DFT results

Formula & Space group & Case & Method & Largest eigenvalue of the κ$_{l}$ tensor at 300 K (HSE06 + BTE) [W/mK] & Isotropic average of κ$_{l}$ at 300 K in the absence of isotopic disorder (HSE06 Boltzmann transport calculation) [W/mK] & Proportion of heat-carrying phonon scattering due to 4-phonon interactions at 300 K (Peierls-Boltzmann equation, HSE06 hybrid functional) [%] & Mean free path above which phonons carry half of the heat at 300 K (Boltzmann transport, HSE06) [nm] & κ$_{ph}$(300 K) along a from HSE06 Boltzmann transport calculations [W/mK] & κ$_{lat}$ along the b axis at 300 K from the phonon Boltzmann equation in HSE06 [W/mK] \\
\hline
La$_{2}$Se$_{3}$O$_{10}$ & C2/c & temperature: 300 & HSE06 hybrid DFT & 0.90 & 0.78 & 23.6 & 3.6 & 0.73 & 0.90 \\
AuAgO$_{2}$ & P2$_{1}$/c & temperature: 300 & HSE06 hybrid DFT & 12.03 & 8.89 & 20.4 & 20.8 & 7.77 & 7.07 \\
AlSbO4 & I41md & temperature: 300 & HSE06 hybrid DFT & 30.97 & 28.43 & 2.0 & 80.4 & 26.85 & 26.85 \\
Si$_{7}$P$_{8}$ & C2/m & temperature: 300 & HSE06 hybrid DFT & 62.57 & 30.85 & 9.0 & 154.8 & 2.44 & 62.57 \\